Mn3Sn2 (space group Pnma, no. 62) was studied in DFT-HSE06 (remark: doubtful), where its unit cell volume equals 416.0 Å³, its number of formula units Z equals 4 and its volume per atom equals 20.80 Å³.
Within DFT-r2SCAN, GeSiO4 (space group C2221) is found to have a unit cell volume of 343.9 Å³, a number of formula units Z of 4 and a volume per atom of 14.33 Å³.
Within rigid-ion Morse (force field), MgZn2O3 (space group P63mc, no. 186) is found to have a unit cell volume of 141.2 Å³, a number of atoms in the cell of 12 and a volume per atom of 11.77 Å³.
Within DFT-r2SCAN, Sc2GaC MAX phase is found to have a unit cell volume (8 atoms) of 137.9 Å³ and a volume per atom of 17.24 Å³.
BaNi2P2 (space group I4/mmm) was studied in DFT-PBEsol, where its unit cell volume equals 177.9 Å³ and its number of formula units Z equals 2.
CsHf6Te2Se2 (space group P4mm, no. 99) was studied in r2SCAN+rVV10, where its unit cell volume equals 301.2 Å³, its number of atoms in the cell equals 11 and its volume per atom equals 27.38 Å³.
Within DFT-PBE, Cs2CuBiBr6 (space group P4/mmm) is found to have a unit cell volume (10 atoms) of 368.1 Å³.
Sb3AsSe8 (space group Cm) was studied in PET-MAD-S 1.6+D3(BJ) (machine-learned potential), where its unit cell volume (Z = 2) equals 651.1 Å³.
Ga2AlP2Sb (space group P3m1, no. 156) was studied in PET-OMat-S (machine-learned potential), where its unit cell volume (6 atoms) equals 141.9 Å³.
Within r2SCAN+U+rVV10, FeOBr (space group Pca21, no. 29) is found to have a unit cell volume (Z = 4) of 261.0 Å³.
Within DFT-PBE, KCaP (space group P4/nmm) is found to have a unit cell volume of 190.1 Å³, a number of atoms in the cell of 6 and a volume per atom of 31.69 Å³.
Within DFT-r2SCAN, LiPd2Au5 (space group I4/mmm, no. 139) is found to have a unit cell volume (16 atoms) of 262.9 Å³ and a volume per atom of 16.43 Å³.
Mg2Au4ZnAl (space group R-3m, no. 166) was studied in DFT-r2SCAN, where its unit cell volume (hexagonal axes, Z = 3) equals 397.2 Å³ and its volume per atom equals 16.55 Å³.
Ag2ZnGe (space group F-43m) was studied in BLYP, where its unit cell volume equals 306.3 Å³ and its number of atoms in the cell equals 16.
Sn6O (space group P-31c) was studied in SevenNet-0 (machine-learned potential), where its unit cell volume (Z = 2) equals 329.0 Å³.
Within DFT-r2SCAN, CuNbO3 (space group Pnma) is found to have a unit cell volume (Z = 4) of 224.8 Å³.
2H-AgInO2 (space group P63/mmc) was studied in PET-OMAD-S (machine-learned potential), where its unit cell volume equals 117.4 Å³ and its number of formula units Z equals 2.
Within DFT-r2SCAN, Re2N (space group P63/mmc, no. 194) is found to have a unit cell volume of 68.46 Å³ and a number of atoms in the cell of 6.
Within DFT-r2SCAN, SrPbS2O8 (space group P-3m1, no. 164) is found to have a unit cell volume (12 atoms) of 192.7 Å³.
Within HSE06+D3, VSe2 (space group P-6m2) is found to have a unit cell volume (12 atoms) of 245.1 Å³.
InAl2P3 (space group Imm2, no. 44) was studied in r2SCAN+rVV10, where its unit cell volume equals 263.4 Å³ and its number of formula units Z equals 2.
Within r2SCANh, OsSbTe (space group P21/c, no. 14) is found to have a unit cell volume of 266.5 Å³ and a number of atoms in the cell of 12.
Heusler MnCo2Sb was studied in DFT-PBE, where its unit cell volume (16 atoms) equals 217.7 Å³ and its volume per atom equals 13.61 Å³.
Within DFT-PBEsol, AgCuGa2TeS3 (space group Cm) is found to have a unit cell volume (Z = 2) of 342.3 Å³.
Within DFT-HSE06, MgIn2CuAl3Ge2 (space group Amm2, no. 38) is found to have a unit cell volume of 339.0 Å³ and a number of formula units Z of 2.
Within PET-OMat-S (machine-learned potential), PdSiS (space group Pca21, no. 29) is found to have a unit cell volume of 199.9 Å³ and a number of atoms in the cell of 12.
Within DFT-r2SCAN, Sn2Cd3SeTe4 (space group Cm, no. 8) is found to have a unit cell volume (Z = 2) of 724.6 Å³.
Within DFT-HSE06, L10 PtPd is found to have a unit cell volume (2 atoms) of 30.19 Å³.
Within DFT-r2SCAN, BaPdIn (space group Pbcm, no. 57) is found to have a unit cell volume (Z = 4) of 334.6 Å³ and a volume per atom of 27.88 Å³.
PbErCuS3 (space group Cmcm, no. 63) was studied in DFT-r2SCAN, where its unit cell volume equals 511.9 Å³, its number of formula units Z equals 4 and its volume per atom equals 21.33 Å³.
Within DFT-r2SCAN, RbBeSb (space group I4/mmm, no. 139) is found to have a unit cell volume of 1080 Å³ and a number of atoms in the cell of 24.
LaBiO3 (space group R-3m, no. 166) was studied in DFT-r2SCAN, where its unit cell volume (hexagonal axes, Z = 6) equals 554.7 Å³.